Calculated properties

Task: estimate the AFQMC on the volume (with the RPA's size correction) result for KBa4B3N6 [Im-3m].
Answer: AFQMC equilibrium volume 18.46 Å^3/atom, auxiliary-field quantum Monte Carlo correction to the volume -0.9 % and AFQMC bulk modulus 67 GPa